[r²SCAN] SrMg2Sn2 (P4/nmm): bare intraband plasma frequency ħω_p = 3.32 eV, minimum unscreened plasma energy over polarizations = 0.55 eV, lowest plasmon frequency = 11.66 eV, total solar absorptance of an opaque surface = 51 %, visible light transmittance of a 10 nm film = 19 %, bandwidth of hyperbolic dispersion = 0.30 eV
[r²SCAN] orthorhombic UWB₄ (Cmmm, no. 65): stiffness coefficient c11 = 557 GPa, stiffness coefficient c12 = 47.4 GPa, stiffness coefficient c13 = 154 GPa, stiffness coefficient c22 = 501 GPa, stiffness coefficient c23 = 150 GPa, stiffness coefficient c33 = 401 GPa
[r²SCAN] LaAl2C2 (P-3m1) (remark: metallic, and in good metals electrons carry most of the heat): κ_e (Wiedemann–Franz, 300 K) = 29 W/m-K, Pugh ratio (K/G) = 1.22, compressional wave velocity = 7.60 km s⁻¹, transverse wave speed c_T = 4.76 km s⁻¹, mean acoustic wave velocity = 5.24 km s⁻¹, Debye temperature = 647 K, amorphous limit of the lattice thermal conductivity = 1.6 W/m-K
[r²SCAN] trigonal Pt₆CuZn₁₀ (P-31m, no. 162): ρλ along the worst axis = 13.4 ×10⁻¹⁶ Ω m²
[r2SCAN+rVV10] monoclinic Ca₂LaInTe₄ (P2/m, no. 10): one-dimensional rms displacement of Ca atoms at 0 K = 0.056 Å, one-dimensional rms displacement of La atoms at 0 K = 0.039 Å, one-dimensional rms displacement of In atoms at 0 K = 0.048 Å, one-dimensional rms displacement of Te atoms at 0 K = 0.042 Å
[r²SCAN] In8As (I4/mmm): average Bader charge of In = 0.10 e, average Bader charge of As = -0.77 e
[r²SCAN] bowieite (rhodium sesquisulfide): strongest IR peak position = 400 cm^-1, absolute infrared intensity of the most intense band = 123 km/mol, total infrared intensity = 532 km/mol, frequency of the highest polar LO mode = 417 cm^-1
[r2SCAN with HSE06 band edges] cubic K₃P₆N₁₁ (P4₁32, no. 213), potassium self-interstitial (Kᵢ): ZPL position for hole capture by a center of charge 0 = 4.96 eV, relaxation energy E_rel (hole capture, initial charge 0) = 0.35 eV, PL band maximum ħω_max for radiative capture of a VBM hole in charge state 0 = 4.61 eV, 300 K emission peak width (FWHM) for capture of a VBM hole by the 0 charge state = 0.32 eV